Simulation summary

We ran DFT (r2SCAN) on VNi4Ir (C2/m) (remark: metallic, and in good metals electrons carry most of the heat) and found that its bulk over shear modulus is 2.33, its longitudinal sound speed is 5.78 km/s, its transverse sound speed is 3.02 km/s, its mean sound speed is 3.38 km/s, its Debye temperature is 447 K and its minimum lattice thermal conductivity is 1.3 W/(m K). We ran r2SCAN+rVV10 on P3221 SiO2(10-10) on Pna21 ZnSiN2(010) and found that its shortest distance across is 1.65 Å. When Ca3FeAlSi3O12 (Ia-3) is calculated with r2SCAN+U, the elastic constant (C11) is 303 GPa, the elastic constant (C12) is 92.5 GPa and the elastic constant (C44) is 92.6 GPa. When Ca2ZrTiO6 (P21/c) is calculated with DFT (r2SCAN), the strongest infrared line is 184 cm-1, the strongest infrared line's intensity is 2819 km/mol, the total infrared intensity is 15718 km/mol and the highest polar longitudinal frequency is 746 cm-1. When LaPd2PtGe (I4mm) is calculated with DFT (r2SCAN), the mean Bader basin volume (La) is 20.6 Å³, the mean Bader basin volume (Pd) is 18.9 Å³, the mean Bader basin volume (Pt) is 22.7 Å³ and the mean Bader basin volume (Ge) is 15.6 Å³. We ran r2SCAN+U on ordered Ba0.125Sr0.875MoO3 (P2) and found that its electron density of states mass is 6.0 m_e, its effective density of conduction states at 300 K is 3.7e+20 per cm³, its distance to the next conduction band of its spin is 0.00 eV, its hole mass is 2.0 m_e, its hole density of states mass is 4.0 m_e and its effective density of valence states at 300 K is 2e+20 per cm³. We ran DFT (r2SCAN) on LaPtGa2Ge (I4mm) and found that its theoretical band gap with spin-orbit coupling is 0.00 eV. When BaMgOPo (P63mc) is calculated with hybrid DFT (HSE06), the theoretical band gap is 2.58 eV. When Li2PdH4 (I4/mmm) is calculated with DFT-PBEsol, the energy of formation is -0.35 eV per atom. When the As interstitial in bixbyite indium oxide (Ia-3) (in the growth that favours it most) is calculated with r2SCAN with HSE06 band edges, the formation energy with Fermi level at valence band top (charge +5) is -4.12 eV, the formation energy with Fermi level at valence band top (charge +4) is -3.37 eV, the formation energy with Fermi level at valence band top (charge +3) is -3.01 eV and the formation energy with Fermi level at valence band top (charge 0) is 4.42 eV. When Sn4SbTeSe2 (P2/m) is calculated with r2SCAN+rVV10, the elastic constant (C44) is 36.7 GPa, the elastic constant (C55) is 34.1 GPa, the elastic constant (C66) is 26.2 GPa, the elastic constant (C15) is -15.0 GPa, the elastic constant (C25) is 13.6 GPa and the elastic constant (C35) is -0.8 GPa. When Pd2In3 (P-3m1) (-1.6% biaxial strain in the (0001) plane) is calculated with SCAN, the volume is 19.3 Å³ per atom. When MoPt4Cu (C2/m) is calculated with DFT (r2SCAN), the field gradient Vzz (Mo) is 1.78 ×10²¹ V/m², the quadrupole coupling size (Mo) is 0.948 MHz, the highest NQR line (Mo) is 0.267 MHz, the field gradient Vzz (Cu) is -0.53 ×10²¹ V/m² and the field gradient's asymmetry (Cu) is 0.16. When Mn2Se3 (P-3m1) is calculated with r2SCAN+rVV10, the energy of formation is -0.75 eV per atom. When the PdSi/Si(001) metal-semiconductor junction, with segregated B is calculated with DFT (r2SCAN), the interface energy is 1.05 J/m². We ran DFT (r2SCAN) on spinel manganese thiochromite (Fd-3m) and found that its field gradient's asymmetry (S) is 0.00, its quadrupole coupling size (S) is 0.924 MHz and its highest NQR line (S) is 0.462 MHz.